formula	space group	theory	result
Cr1 F1 Se2 Si1	P4/mmm	DFT-r2SCAN	volume 17.6 Å³ per atom
Fe2 Ge1 Ta1	Fm-3m	mBEEF	density of states within about 0.2 eV of the Fermi level 0.603 states/eV per atom; mean Fermi velocity 1.740 10⁵ m/s; spin polarisation near the Fermi level 99.48 %; largest spin moment on one atom 0.678 μB